| Crystal | Space group | Functional | Remark | Total magnetic moment [μB/formula unit] |
|---|---|---|---|---|
| monoclinic Ni₂Li₃SbO₆ | #12 | DFT-LDA | other calculations of this phase find no net moment | 4.00 |
| Sc2CuSb | I4/mmm | r2SCAN meta-GGA | the magnetic order is undecided | 0.00 |
| Ba5LaBi3 | Fmmm | DFT (PBE) | - | 0.00 |
| triclinic InNiTlI₆ | #2 | r²SCAN+U | - | 0.00 |
| monoclinic PdMnTe₄ | #12 | HLE17 | other calculations of this phase find no net moment | 3.22 |
| cubic SnFe₆Sc₁₂ | #204 | r2SCAN meta-GGA | - | 7.73 |
| hexagonal Cu₅LaSi | #189 | r2SCAN meta-GGA | - | 0.00 |
| Cs2TaVBr6 | P-3m1 | r²SCAN+U+rVV10 | - | 0.00 |
| trigonal Ga₂In₂Ti₇B₈ | #164 | r2SCAN meta-GGA | - | 0.00 |
| triclinic CdEuP₂O₇ | #2 | r2SCAN meta-GGA | - | 6.96 |
| C14 Laves phase Ru₂Lu | - | r2SCAN meta-GGA | - | 0.21 |
| cubic IrScLiAs | #216 | DFT-LDA | - | 0.00 |